Computed values

[PBE] rhombohedral SiB6 in R-3m: total magnetic moment per formula unit = 0.00 μB
[HSEsol] PrAg16Ga8Al7Se32 in P-4 (remark: 4f moments left out): net moment = 0.00 μB/formula unit
[r2SCAN] rhombohedral La8Ru2Bi7 in R-3m: magnetic moment = 0.00 μB/formula unit
[r2SCAN] rhombohedral Ba2SmTaO6 in R-3 (remark: 4f moments left out): total magnetic moment = 0.00 μB per formula unit
[r2SCAN+rVV10] orthorhombic LiSr2Ge3 in Fmmm: magnetic moment = 0.00 μB per formula unit
[r2SCAN] monoclinic Bi4V2O11 in Cm: net magnetic moment = 0.00 μB per formula unit
[r2SCAN] monoclinic Ta2MoO6 in C2/m: total spin moment = 0.00 μB per formula unit
[r2SCAN+rVV10] KTi3SnSb2 in P-3m1 (remark: the magnetic order is undecided): net magnetic moment per formula unit = 2.84 μB
[PBE+U] Ba3Mo2MnO9 in P63/mmc (remark: another spin order may be lower): total spin moment per formula unit = 5.00 μB
[PBE+D4+U] GdS in Fm-3m (remark: not the ground state): total spin moment = 7.11 μB/formula unit
[r2SCAN] monoclinic Ba2BiSbO6: magnetic moment = 0.00 μB/formula unit
[r2SCAN+SOC] Fe2CrCSn in P4/mmm (remark: another spin order may be lower): magnetic moment = 6.54 μB/formula unit
[r2SCAN] LiTiCuZn in F-43m: magnetic moment = 0.00 μB per formula unit
[PBE] orthorhombic AgHgSI in Pmma: net magnetic moment per formula unit = 0.00 μB
[r2SCAN+rVV10] tetragonal BiCdO2Cl in I4mm: net moment = 0.00 μB per formula unit
[r2SCAN+U] monoclinic Mn2O4H in P2/m: magnetic moment per formula unit = 0.00 μB
[r2SCAN+U] SrV2F6 in P-31m: magnetic moment per formula unit = 0.00 μB
[r2SCAN+rVV10] InSiAs in Imm2: net magnetic moment per formula unit = 0.00 μB
[r2SCAN] monoclinic ZnMnF5 in C2/c: net magnetic moment = 0.00 μB per formula unit
[PBE] full-Heusler Pd2HfGa: total spin moment = 0.00 μB per formula unit
[r2SCAN] monoclinic BaBr2·2H2O in C2/c: total magnetic moment = 0.00 μB per formula unit
[r2SCAN] monoclinic Nb3VAu4Al4 in C2/m (remark: another spin order may be lower): net moment per formula unit = 2.22 μB
[r2SCAN+rVV10] rhombohedral CoNi3Cu4 in R3m (remark: another spin order may be lower): magnetic moment = 3.49 μB/formula unit
[LDA] VSnS4 in P-3m1 (remark: another spin order may be lower): magnetic moment per formula unit = 0.99 μB
[r2SCAN] Sm2ZrS5 in Pnma (remark: 4f moments left out): net magnetic moment = 0.00 μB per formula unit
[r2SCAN+rVV10] tetragonal Ca4FeO5 in I4/m (remark: another spin order may be lower): total magnetic moment = 4.0 μB/formula unit
[PBEsol] monoclinic Zr6Ga2C in P2_1/c: net magnetic moment = 0.00 μB/formula unit
[r2SCAN+rVV10] tetragonal AcTeI in P4/nmm: total magnetic moment = 0.00 μB/formula unit
[r2SCAN] monoclinic K3ErF6 in P2_1/c (remark: 4f moments left out): total magnetic moment per formula unit = 0.00 μB
[r2SCAN] η-carbide-type Ti4Cu2O (remark: the magnetic order is undecided): net magnetic moment per formula unit = 2.22 μB
[r2SCAN] orthorhombic HfZr3Co2 in Fmm2: net magnetic moment per formula unit = 0.00 μB
[PBE] tetragonal Y5Rh11Co4C4 in P4/mmm: net magnetic moment per formula unit = 0.00 μB